Calculated properties

[DFT-r2SCAN] UAuSr₂S₅ (Cmc2₁): magnetisation = 0.072 T, spin polarisation at Fermi level = 57 %
[DFT-r2SCAN] AlFe₅ (C2/m): magnetisation = 2.01 T, spin polarisation at Fermi level = -20 %
[r2SCAN+rVV10] Np₂UK₂S₆ (C2/m): magnetisation = 0.073 T
[r2SCAN+U] Cu₂V₃WP₆O₂₄ (P1): magnetisation = 0.13 T, spin polarisation at Fermi level = 100 %
[r2SCAN+rVV10] PaHBrCl (R3m): magnetisation = 0.26 T, spin polarisation at Fermi level = 100 %
[DFT-r2SCAN] LaCa₂Sr₆ (P-1): magnetisation = 0.006 T, spin polarisation at Fermi level = 38 %
[DFT-r2SCAN] Ta3NbFe8 (R3m): magnetisation = 1.22 T, spin polarisation at Fermi level = 42 %
[DFT-r2SCAN] NiFeV₂ (P4/mmm): magnetisation = 0.40 T, spin polarisation at Fermi level = 21 %
[DFT-r2SCAN] Ag2GaSnS4 (I-4): magnetisation = 0.054 T, spin polarisation at Fermi level = 39 %
[r2SCAN+U] Cr₂FeAgO₈ (P-3m1): magnetisation = 0.36 T
[DFT-r2SCAN] Pu₃TlCs₂O₁₂ (C2/m): magnetisation = 0.18 T
[r2SCAN+U+rVV10] MnMgKBr₆ (P-31c): magnetisation = 0.17 T, spin polarisation at Fermi level = 100 %
[DFT-r2SCAN] Pt₂FeHf (P4/mmm): magnetisation = 0.40 T, spin polarisation at Fermi level = -49 %
[DFT-r2SCAN] Pt₂RuV (Pmmn): magnetisation = 0.13 T, spin polarisation at Fermi level = -13 %
[DFT-r2SCAN] Bi₃SiO₇ (P6₃): magnetisation = 0.076 T, spin polarisation at Fermi level = -71 %
[r2SCAN+rVV10] CoOs(NH₃)₆(SCN)₆ (P-1): magnetisation = 0.023 T
[r2SCAN+U] Cr₃MnCu₂O₈ (R-3m): magnetisation = 0.89 T, spin polarisation at Fermi level = 100 %
[r2SCAN+rVV10] PuSrNaCl₆ (P-31c): magnetisation = 0.22 T
[DFT-r2SCAN] Zn₂FeMn (P4mm): magnetisation = 1.37 T, spin polarisation at Fermi level = -19 %
[r2SCAN+U] Mn₄CaO₈ (C2/m): magnetisation = 0.96 T
[DFT-r2SCAN] GaCr3S5 (P1): magnetisation = 0.20 T
[DFT-r2SCAN] ScMg3Co8 (P3m1): magnetisation = 0.88 T, spin polarisation at Fermi level = -57 %
[DFT-r2SCAN] RhSr₄Sb (C2/c): magnetisation = 0.010 T, spin polarisation at Fermi level = -8 %
[r2SCAN+rVV10] CeLa₃K₄S₈ (R-3m): magnetisation = 0.026 T